{"formula": "CsAuIBr2", "sg": "Fmmm", "xc": "PBEsol", "remark": "doubtful", "cell volume V (40 atoms) [Å³]": 1403, "volume per atom [Å³]": 35.07}
{"formula": "L12 FePd3", "sg": "Pm-3m", "xc": "EAM (force field)", "cell volume V [Å³]": 56.13, "number of atoms in the cell": 4}
{"formula": "Zr3NiO", "sg": "Cmcm", "xc": "r2SCAN", "cell volume V [Å³]": 320.8, "number of atoms in the cell": 20}
{"formula": "Zr3TiO", "sg": "Pm-3m", "xc": "HSE06", "cell volume V (5 atoms) [Å³]": 89.02}
{"formula": "Tm2SiI2", "sg": "R-3m", "xc": "r²SCAN+rVV10", "cell volume V (hexagonal axes) [Å³]": 464.2, "number of atoms in the cell": 15, "volume per atom [Å³]": 30.95}
{"formula": "orthorhombic Ni3Sn2", "xc": "PET-OMat-S (machine-learned potential)", "cell volume V [Å³]": 305.8, "number of formula units Z": 4}
{"formula": "Zr16FeSi7", "sg": "I422", "xc": "r2SCAN", "cell volume V (Z = 2) [Å³]": 931.7}
{"formula": "Mo2SSe3", "sg": "P3m1", "xc": "PET-OMAD-S+D3(BJ) (machine-learned potential)", "cell volume V [Å³]": 216.4, "number of formula units Z": 2, "volume per atom [Å³]": 18.03}
{"formula": "Cd8SeTe7", "sg": "Fmm2", "xc": "MACE-MPA-0 (machine-learned potential)", "cell volume V [Å³]": 2296, "number of formula units Z": 4, "volume per atom [Å³]": 35.87}
{"formula": "MoRh2Al", "sg": "I4/mmm", "xc": "PBEsol", "cell volume V (Z = 2) [Å³]": 112.1}
{"formula": "Ba2CuO4", "sg": "I4/mmm", "xc": "r2SCAN", "cell volume V [Å³]": 207.5, "number of formula units Z": 2}
{"formula": "CoNpF6", "sg": "C2/m", "xc": "r²SCAN+U", "cell volume V (Z = 2) [Å³]": 274.1}
{"formula": "TiSiGe", "sg": "C2/m", "xc": "PET-OMat-S (machine-learned potential)", "cell volume V [Å³]": 368.8, "number of formula units Z": 8}
{"formula": "BaScMg", "sg": "Imma", "xc": "LAK", "cell volume V [Å³]": 434.5, "number of atoms in the cell": 12}
{"formula": "Mg5RhCu", "sg": "P4/mmm", "xc": "AM05", "cell volume V (Z = 1) [Å³]": 132.5, "volume per atom [Å³]": 18.93}
{"formula": "Tm3Ni6Ga2", "sg": "Im-3m", "xc": "PBE", "cell volume V (Z = 4) [Å³]": 685.1, "volume per atom [Å³]": 15.57}